rocksalt niobium nitride was studied in PET-MAD-S 1.6 (machine-learned potential), where its cell volume V equals 86.33 Å³, its number of atoms in the cell equals 8 and its volume per atom equals 10.79 Å³. Within MS2, cubic Zn2Nb [Fd-3m, #227] is found to have a unit cell volume (24 atoms) of 347.1 Å³ and a volume per atom of 14.46 Å³. Within SevenNet-0 (machine-learned potential), tetragonal MoO3 (molybdenum trioxide) [P4/nmm, #129] is found to have a conventional cell volume (8 atoms) of 118.6 Å³. NaCdSb [Pnma] was studied in r²SCAN+rVV10, where its unit cell volume (12 atoms) equals 316.8 Å³.